Simulation summary

[r2SCAN] Zr2CrPt (space group P4/mmm): mean Bader charge on zirconium atoms = 1.29 e, mean Bader charge on chromium atoms = -0.78 e, mean Bader charge on platinum atoms = -1.79 e